Simulation summary

ScZr5Rh6 in Cmmm
functional: r²SCAN
ΔE_hull: 62 meV/atom
cohesive energy Ec: 6.27 eV atom⁻¹
density of states at the Fermi level: 0.88 per eV per atom
bare Sommerfeld coefficient: 24.8 mJ/(mol K²)
density: 8.84 g/cm3